Computed values

Ca6PdO8 (#225)
functional: DFT (r2SCAN)
electron density-of-states effective mass: 2.0 m_0
conduction band effective density of states Nc at 300 K: 7e+19 cm⁻³
energy of the next conduction band above the lowest one: 0.64 eV
hole mass: 2.6 m_0
hole DOS effective mass: 10 m_0
valence-band effective DOS at 300 K: 8.2e+20 cm⁻³

NaBr (110) [Fm-3m] grown on Ba2ZrS4 (001) [I4/mmm]
functional: r2SCAN+rVV10
separation work: 0.399 J/m2
shortest interfacial contact distance: 2.75 Å
interfacial dipole shift: 0.0802 eV